Computed values

- Al2Si2O7 (C2/c), holes: HSE06 + spin-orbit coupling Seebeck coefficient (1e+18 cm⁻³ doping, 900 K) 825 μV K⁻¹, Seebeck coefficient (1e+19 cm⁻³ doping, 900 K) 627 μV K⁻¹, Seebeck coefficient (1e+20 cm⁻³ doping, 900 K) 429 μV K⁻¹, Seebeck coefficient (1e+21 cm⁻³ doping, 900 K) 233 μV K⁻¹
- Ba9Ge4O (I4/m, No. 87), holes: HSE06 + spin-orbit coupling Seebeck coefficient (1e+18 cm⁻³ doping, 900 K) -188 μV K⁻¹, Seebeck coefficient (1e+20 cm⁻³ doping, 900 K) 283 μV K⁻¹, Seebeck coefficient (1e+21 cm⁻³ doping, 900 K) 158 μV K⁻¹
- AgB3O5 (Pna21, No. 33), n-type carriers: r2SCAN + spin-orbit coupling Seebeck coefficient (1e+18 cm⁻³ doping, 900 K) -632 μV K⁻¹, Seebeck coefficient (1e+19 cm⁻³ doping, 900 K) -435 μV K⁻¹, Seebeck coefficient (1e+20 cm⁻³ doping, 900 K) -243 μV K⁻¹, Seebeck coefficient (1e+21 cm⁻³ doping, 900 K) -92 μV K⁻¹
- MoCaO4 (I41/amd, No. 141), n-type carriers: r2SCAN + spin-orbit coupling Seebeck coefficient (1e+18 cm⁻³ doping, 900 K) -665 μV K⁻¹, Seebeck coefficient (1e+19 cm⁻³ doping, 900 K) -467 μV K⁻¹, Seebeck coefficient (1e+20 cm⁻³ doping, 900 K) -272 μV K⁻¹, Seebeck coefficient (1e+21 cm⁻³ doping, 900 K) -104 μV K⁻¹